Simulation summary

Calculations on ZrI2Cl (Ama2) with r2SCAN+D3(BJ) yield a volume of the conventional unit cell of 571.5 Å³, a number of atoms in the cell of 16 and a volume per atom of 35.72 Å³. With DFT-HSE06, we obtain for LiMgMnV6O12 (Imma, #74) a cell volume (Z = 4) of 894.6 Å³ and a volume per atom of 10.65 Å³. Calculations on Bi2Te3 (bismuth telluride) (R-3m, #166) with PET-OMAD-S+D3(BJ) (machine-learned potential) yield a volume of the unit cell (hexagonal axes) of 473.2 Å³, a number of atoms in the cell of 15 and a volume per atom of 31.55 Å³. Calculations on B2 NiZn with DFT-PBEsol yield a unit cell volume (2 atoms) of 22.88 Å³ and a volume per atom of 11.44 Å³.